Computed values

According to diffusion Monte Carlo on cohesion (with LDA's fixed nodes, against r²SCAN+rVV10), rhombohedral S (space group R-3) has a diffusion Monte Carlo correction to the cohesive energy of -0.22 eV per atom.
According to diffusion Monte Carlo on cohesion (with LDA's fixed nodes, against r²SCAN+rVV10), tetragonal Ba2Ca2As2O (space group I4/mmm) has a diffusion Monte Carlo correction to the cohesive energy of -0.46 eV per atom.
At the diffusion Monte Carlo on cohesion (with LDA's fixed nodes, against r²SCAN) level, orthorhombic LiScSiO4 (space group Pnma) shows a diffusion Monte Carlo correction to the cohesive energy of 0.01 eV per atom.